DFT results

Within r2SCAN meta-GGA, Al2 Mo1 (space group Pmmn) is found to have a conventional cell volume (6 atoms) of 91.96 Å³.

Within r2SCAN meta-GGA, Mn1 Pt7 Sb2 (space group I4/mmm) is found to have a conventional cell volume (Z = 2) of 352.4 Å³.

Ag1 Cu2 In2 Pd3 (space group R3m) was studied in r2SCAN meta-GGA, where its conventional cell volume (hexagonal axes, Z = 3) equals 375.5 Å³ and its volume per atom equals 15.64 Å³.

Within r2SCAN meta-GGA, Cu1 Ge3 (space group P6_3/mmc) is found to have a conventional cell volume of 158.8 Å³ and a number of atoms in the cell of 8.

Cd4 Ge1 Te5 (space group R-3m) was studied in r2SCAN meta-GGA, where its conventional cell volume (hexagonal axes) equals 833.4 Å³, its number of atoms in the cell equals 30 and its volume per atom equals 27.78 Å³.

Al2 Ga1 P3 (space group C222_1) was studied in r2SCAN meta-GGA, where its conventional cell volume (Z = 4) equals 491.2 Å³ and its volume per atom equals 20.47 Å³.

Au1 Bi1 Sn1 (space group P3m1) was studied in DFT (PBEsol), where its conventional cell volume (3 atoms) equals 77.61 Å³.

F18 O8 Pb7 V4 (space group P2_1/c) was studied in r2SCAN meta-GGA, where its conventional cell volume (Z = 2) equals 1028 Å³ and its volume per atom equals 13.89 Å³.

α-Zr (space group P63/mmc) was studied in SCAN, where its conventional cell volume (2 atoms) equals 46.51 Å³.

Cs1 Hf1 Na2 O4 Rb1 (space group Ima2) was studied in r2SCAN+rVV10, where its conventional cell volume equals 688.0 Å³ and its number of atoms in the cell equals 36.

Ca1 Cs2 F6 Mg1 (space group Fm-3m) was studied in r2SCAN meta-GGA, where its conventional cell volume equals 652.8 Å³, its number of atoms in the cell equals 40 and its volume per atom equals 16.32 Å³.

Within r2SCAN+rVV10, Rb1 S3 U1 (space group Pm-3m) is found to have a conventional cell volume of 139.4 Å³ and a number of atoms in the cell of 5.